Simulation summary

r²SCAN run on U3Pt3Sn4 (I-43d, #220) finished: mean atomic volume = 23.5 Å³ per atom
r²SCAN run on Mo5Ru3Ni2 (Cm, #8), under an applied pressure of 10 GPa finished: length of lattice vector a = 9.891 Å, unit-cell parameter b = 2.673 Å, unit-cell parameter c = 10.25 Å, mass density = 11.05 g/cc, average nearest-neighbor distance = 2.560 Å
TASK run on LiCo2GaO4 (I-42m) (remark: not the ground state) finished: net spin moment = 0.75 μ_B/atom
r²SCAN run on WP (P-6m2) finished: length of lattice vector a = 3.233 Å, unit-cell parameter c = 3.197 Å, mass density = 12.33 g/cc, average nearest-neighbor distance = 2.457 Å, mean separation ⟨d⟩ between phosphorus and its 6 closest neighbors = 2.457 Å [measured: WP (MnP type, Pnma): density = 12.06 g/cm³ (direct density measurement)]
r²SCAN+rVV10 run on C36H26Cl2N2O8 (P-1) finished: mean atoms-in-molecules (AIM) basin volume for C = 9.8 Å3, mean atoms-in-molecules (AIM) basin volume for H = 5.3 Å3, mean atoms-in-molecules (AIM) basin volume for O = 17.2 Å3, mean atoms-in-molecules (AIM) basin volume for N = 13.7 Å3, mean atoms-in-molecules (AIM) basin volume for Cl = 28.2 Å3
r²SCAN+U run on VSiO3 (R-3, #148), temperature: 300 finished: four-phonon scattering fraction for heat-carrying modes at 300 K from the Boltzmann transport equation with r2SCAN+U = 1.6 %, thermal-conductivity-weighted median phonon mean free path Λ_50 at 300 K (Boltzmann transport, r2SCAN with Hubbard U) = 78.2 nm
r²SCAN run on La2Y4Sn3O2 (I4/mmm, #139), V_O⁰, relative to the pure elements, supercell of 33 atoms finished: formation energy = 6.90 eV
r²SCAN run on K2RhCl2F4 (I4/mmm, #139) finished: d_NN(Rh–F) = 1.91 Å, d_NN(Rh–Cl) = 2.33 Å, d_NN(K–F) = 3.13 Å
r²SCAN run on TaNbNiPd (P4mm) finished: CIE L* = 82, redness (a*) = -4, b* (CIELAB color) = 0.00, C* = 4
r²SCAN+rVV10 run on CaLaAgTe3 (P21/m, #11) finished: E_above_hull = 62 meV per atom, cohesive energy E_c = 4.26 eV atom⁻¹, mass density = 5.78 g/cc, formation energy with SOC = -1.394 eV atom⁻¹
MS2 run on V4InAlC2 (P-6m2) (remark: doubtful: it includes the strain energy of another functional's geometry) finished: heat of formation = -0.44 eV atom⁻¹
HSE run on Rb2Mg6O7 (P42/mnm, #136) finished: mean atomic volume = 14.8 Å³ per atom